{"formula": "hcp Ni", "xc": "optB86b-vdW", "unit cell volume (2 atoms) [Å³]": 21.26}
{"formula": "CoNiAs2", "sg": "P-3m1", "xc": "PBE", "unit cell volume [Å³]": 56.54, "number of atoms in the cell": 4, "volume per atom [Å³]": 14.13}
{"formula": "cubic BaTaO3 (barium tantalum oxide)", "sg": "Pm-3m, no. 221", "xc": "PBEsol", "unit cell volume [Å³]": 67.57, "number of atoms in the cell": 5, "volume per atom [Å³]": 13.51}
{"formula": "NbPt2S6", "sg": "C2/m", "xc": "PBE+D3(BJ)", "unit cell volume (18 atoms) [Å³]": 338.8}
{"formula": "cubic Pb", "sg": "Fm-3m, no. 225", "xc": "PET-OMAD-S (machine-learned potential)", "unit cell volume [Å³]": 120.2, "number of atoms in the cell": 4}
{"formula": "WNi2Si2", "sg": "I4/mmm", "xc": "r2SCAN", "unit cell volume [Å³]": 122.5, "number of formula units Z": 2}
{"formula": "triclinic CuNbO3F", "sg": "P-1, no. 2", "xc": "r2SCAN", "unit cell volume [Å³]": 149.9, "number of formula units Z": 2}
{"formula": "orthorhombic Sr-Bi compound Sr2Bi3", "sg": "Pnna, no. 52", "xc": "PBEsol", "unit cell volume (Z = 4) [Å³]": 684.5}
{"formula": "orthorhombic Pb2SiO4", "sg": "Pnma, no. 62", "xc": "PBEsol", "unit cell volume [Å³]": 420.5, "number of atoms in the cell": 28}
{"formula": "LaScAl2O6", "sg": "P-3m1", "xc": "PET-OMat-S (machine-learned potential)", "unit cell volume (Z = 1) [Å³]": 121.1, "volume per atom [Å³]": 12.11}
{"formula": "La3Al", "sg": "I4/mmm", "xc": "AM05", "unit cell volume (8 atoms) [Å³]": 230.9}
{"formula": "trigonal Ag-Zn-Al compound AgZnAl", "sg": "P3m1, no. 156", "xc": "r2SCAN", "unit cell volume [Å³]": 47.46, "number of formula units Z": 1}
{"formula": "hexagonal Sc2SeS", "sg": "P63/mmc, no. 194", "xc": "r2SCAN", "unit cell volume [Å³]": 151.3, "number of atoms in the cell": 8}
{"formula": "orthorhombic Y3CO2", "sg": "Immm, no. 71", "xc": "r2SCAN", "unit cell volume (12 atoms) [Å³]": 176.8}
{"formula": "cubic TlI (thallium iodide)", "sg": "Fm-3m, no. 225", "xc": "PET-MAD-S 1.6 (machine-learned potential)", "unit cell volume (Z = 4) [Å³]": 348.8}
{"formula": "α-CaF2", "xc": "PBE", "unit cell volume [Å³]": 166.7, "number of atoms in the cell": 12}
{"formula": "tetragonal CsRu2As2 (cesium ruthenium arsenide)", "sg": "I4/mmm, no. 139", "xc": "r2SCAN", "unit cell volume (Z = 2) [Å³]": 243.6}
{"formula": "tetragonal MgZnGeSiP4", "sg": "I-4, no. 82", "xc": "LDA", "unit cell volume [Å³]": 317.1, "number of formula units Z": 2}
{"formula": "orthorhombic Ni-Cu-Al compound Ni2CuAl5", "sg": "Imm2, no. 44", "xc": "BEEF-vdW", "unit cell volume [Å³]": 217.8, "number of formula units Z": 2}
{"formula": "tetragonal Hg3BeS4 (mercury beryllium sulfide)", "sg": "I-42m, no. 121", "xc": "r2SCAN", "unit cell volume [Å³]": 358.7, "number of atoms in the cell": 16}
{"formula": "triclinic YIn2Hf3C5N", "sg": "P1, no. 1", "xc": "PET-OMAD-S (machine-learned potential)", "unit cell volume (Z = 1) [Å³]": 158.3, "volume per atom [Å³]": 13.19}
{"formula": "GaAlSb2", "sg": "Cm", "xc": "PBEsol", "unit cell volume [Å³]": 695.0, "number of atoms in the cell": 24}
{"formula": "orthorhombic BaRu2O6 (barium ruthenium oxide)", "sg": "Pbam, no. 55", "xc": "MACE-MPA-0 (machine-learned potential)", "unit cell volume [Å³]": 242.4, "number of formula units Z": 2, "volume per atom [Å³]": 13.47}
{"formula": "Cu", "sg": "Fm-3m", "xc": "SevenNet-0 (machine-learned potential)", "unit cell volume (4 atoms) [Å³]": 47.15, "volume per atom [Å³]": 11.79}
{"formula": "Y2MgIr4Sn3", "sg": "P-4m2", "xc": "r2SCAN", "unit cell volume (Z = 1) [Å³]": 205.2}
{"formula": "cubic LiCo2Si (lithium cobalt silicide)", "sg": "Fm-3m, no. 225", "xc": "WC", "unit cell volume (16 atoms) [Å³]": 158.3}
{"formula": "orthorhombic IrSbS", "sg": "Pmn21, no. 31", "xc": "LDA", "unit cell volume (Z = 2) [Å³]": 111.9, "volume per atom [Å³]": 18.66}
{"formula": "monoclinic Mg2TaVO6 (magnesium tantalum vanadium oxide)", "sg": "P21/m, no. 11", "xc": "r²SCAN+U", "unit cell volume (20 atoms) [Å³]": 206.8}
{"formula": "monoclinic TlUBr6 (thallium uranium bromide)", "sg": "Cc, no. 9", "xc": "r²SCAN+rVV10", "unit cell volume [Å³]": 1193, "number of atoms in the cell": 32}
{"formula": "monoclinic Ge2SnTe3S", "sg": "Cm, no. 8", "xc": "HSE06", "unit cell volume [Å³]": 410.0, "number of atoms in the cell": 14}
{"formula": "orthorhombic Al2SnO4F2", "sg": "Pnma, no. 62", "xc": "r2SCAN", "unit cell volume (Z = 4) [Å³]": 402.8, "volume per atom [Å³]": 11.19}
{"formula": "CdS", "sg": "P63mc", "xc": "PBE", "unit cell volume (8 atoms) [Å³]": 209.4}